DFT results

Compound & Symmetry & Functional & Result \\
\hline
SrCaSn2O6 & P4/mmm & PBEsol & median optical transition energy 8.066 eV \\
C$_4$H$_{15}$NO$_{12}$Si$_5$ & P2$_1$ & r2SCAN+rVV10 & distance to the convex hull 57 meV per atom; E$_{coh}$ per atom 4.95 eV atom⁻¹; density 1.96 g/cm3 \\